- amorphous Sc40O60, V(O) defect, mean over sites: r²SCAN (remark: the same calculation in HSE06 failed its lab check; a learned potential made the glass) double donor level (2+/+) above Ev 3.41 eV, donor level (+/0) above Ev 3.56 eV, acceptor level (0/-) above Ev 4.14 eV, double acceptor level (-/2-) above Ev 4.25 eV, transition level (2+/0) above Ev 3.49 eV, transition level (0/2-) above Ev 4.19 eV
- Hf7ZrO16 (P-1), Hf(i) defect: DD-RSH-CAM (remark: further charges may be stable) donor level (+/0) above Ev 5.61 eV, donor level (+/0) below Ec 1.10 eV
- zircon-type ZrSiO4, H(i)–H(i) pair: PBE0 transition level (2+/0) above Ev 4.24 eV, transition level (0/2-) above Ev 5.99 eV
- Cd4OS3 (Pmn21), V(S) defect, site 2a at 0 0.15 0.61: HSE (remark: further charges may be stable) transition level (2+/0) above Ev 1.61 eV, transition level (2+/0) below Ec 0.16 eV
- In2Se2S (I41md), N on Se's site: HSE donor level (+/0) above Ev 0.69 eV, donor level (+/0) below Ec 1.66 eV, acceptor level (0/-) above Ev 1.24 eV, acceptor level (0/-) below Ec 1.11 eV
- HfGe2O6 (C2/c), Mn(Hf) defect: r²SCAN with HSE06 band edges (remark: further charges may be stable) acceptor level (0/-) above Ev 2.99 eV, acceptor level (0/-) below Ec 2.97 eV, double acceptor level (-/2-) above Ev 4.33 eV, double acceptor level (-/2-) below Ec 1.64 eV
- zinc-blende gallium antimonide (F-43m), V(Sb)–H(i) pair: HSE (remark: v_Sb–H_i(-1) can rearrange into a lower defect; v_Sb–H_i can rearrange into a lower defect) acceptor level (0/-) above Ev 0.69 eV, acceptor level (0/-) below Ec 0.07 eV
- sanbornite (barium disilicate), K(Ba) defect: HSE (remark: further charges may be stable) acceptor level (0/-) above Ev 0.79 eV, acceptor level (0/-) below Ec 5.81 eV